Calculated properties

Within r2SCAN+rVV10 shifted to the HSE06 gap, C15H15Cl2N3O4 (P-1) is found to have a principal refractive index at 589 nm (37° from a) of 1.51, an index of refraction at 589 nm along a principal axis tilted 28° from b of 1.87 and a refractive index at 589 nm at 21° to the c axis of 1.88.
BiO6P2 (Cmcm) was studied in r²SCAN, where its PDOS(EF) of bismuth 6s orbitals per eV per atom of Bi equals 0.032, its PDOS(EF) of bismuth 6p orbitals per eV per atom of Bi equals 0.30, its PDOS(EF) of phosphorus 3p orbitals per eV per atom of P equals 0.003 and its PDOS(EF) of oxygen 2p orbitals per eV per atom of O equals 0.011.
Within r2SCAN+rVV10, Mn(SCN)2 (C2/m) is found to have a bulk elastic modulus of 23 GPa.
B2 RhAl (Pm-3m) was studied in r²SCAN, where its vib. free energy (50 K) equals 44 meV atom⁻¹, its vib. free energy (100 K) equals 43 meV atom⁻¹, its vib. free energy (200 K) equals 31 meV atom⁻¹, its vib. free energy (298 K) equals 10 meV atom⁻¹, its vib. free energy (600 K) equals -95 meV atom⁻¹ and its vib. free energy (1000 K) equals -293 meV atom⁻¹.
Within r2SCAN+rVV10, K2ThCl6 (P21/c) is found to have an EFG Vzz (K) of -0.65 ×10²¹ V/m², an EFG asymmetry parameter η at the K site of 0.10, a K quadrupolar coupling magnitude of 0.949 MHz, a highest K NQR frequency of 0.475 MHz, an EFG Vzz (Th) of -5.29 ×10²¹ V/m² and an EFG asymmetry parameter η at the Th site of 0.83.
magnesium tetraborate (Cmcm) was studied in r2SCAN+SOC, where its spin splitting of the valence band equals 0.00 meV, its spin-splitting coefficient αVB equals 0.00 eV Å, its conduction-electron spin splitting equals 0.00 meV and its SOC-induced spin-splitting parameter α (conduction band) equals 0.00 eV Å.
Within r²SCAN, AsNTcTh (P4/nmm) is found to have an EFG Vzz (Th) of 14.2 ×10²¹ V/m², an EFG asymmetry parameter η at the Th site of 0.00, a Th quadrupolar coupling magnitude of 1068 MHz, a highest Th NQR frequency of 320 MHz, an EFG Vzz (Tc) of 3.23 ×10²¹ V/m² and an EFG asymmetry parameter η at the Tc site of 0.00.
Within r²SCAN, Sc5As2Se (Pnma) is found to have an average Bader charge of Sc of 1.26 e, an average Bader charge of As of -2.06 e and an average Bader charge of Se of -1.93 e.